First-principles data

| crystal | space group | functional | result |
|---|---|---|---|
| ZnGe12Si16P3 | P1 | r2SCAN | energy of formation 0.0 eV per atom |
| ReCeB4 | Pbam, orthorhombic | r2SCAN | elastic constant (C44) 198 GPa; elastic constant (C55) 211 GPa; elastic constant (C66) 224 GPa |